First-principles data

| Crystal | Space group | System | Functional | Remark | Result | experiment |
|---|---|---|---|---|---|---|
| AlNiPtRu | F-43m | - | rVV10 | - | computed band gap 0.00 eV | - |
| Rh6IrCu | P4/mmm | - | r²SCAN | - | real part ε<sub>1</sub> of the complex permittivity for 633 nm light -34; optical dielectric constant (imaginary part, 633 nm) 33 | - |
| Zr<sub>2</sub>Sr<sub>2</sub>Sb<sub>2</sub>OF<sub>2</sub> | I4/mmm | - | r²SCAN | - | plasma frequency 0.79 eV; square root of the mean-square Fermi velocity 2.44 ×10⁵ m/s; resistivity–mean free path product (ρλ) 233 ×10⁻¹⁶ Ω m²; plasma frequency along the direction where it is lowest 0.15 eV; largest intraband plasma frequency 0.97 eV; ρλ along the most favorable axis 159 ×10⁻¹⁶ Ω m² | - |
| Be<sub>2</sub>SrNa<sub>2</sub>F<sub>8</sub> | R-3m | - | HSE06 | - | computed min. direct gap 9.47 eV; computed band gap including spin-orbit coupling 9.47 eV | - |
| Pd<sub>3</sub>ScLa | P2<sub>1</sub>/c | - | r²SCAN | - | magnitude of e²qQ/h at the Sc site 10.2 MHz; highest zero-field quadrupole resonance frequency of the Sc nuclei 2.01 MHz | - |
| beta-gallium(III) oxide | C2/m | complex formed by carbon substituting for oxygen and sulfur substituting for oxygen | PBE0 | at or just beyond a band edge in HSE06 | (2-/0) transition level above the valence band 4.81 eV; (2-/0) transition level below the conduction band 0.09 eV | - |
| Ca3Fe2Si3O12 | Ia-3d | - | PBE0 | - | bulk modulus B<sub>0</sub> 154 GPa | bulk modulus 159 GPa (andradite (garnet), single crystal, single-crystal X-ray diffraction) |
| Cu<sub>7</sub>Hg<sub>3</sub> | C2/m | - | r²SCAN | - | unit-cell parameter a 13.99 Å; cell parameter along the b axis 3.948 Å; c-axis lattice parameter 5.404 Å; mass density 12.07 g/cm³; mean nearest-neighbor separation 2.612 Å; conventional-cell β 105.1 degrees | - |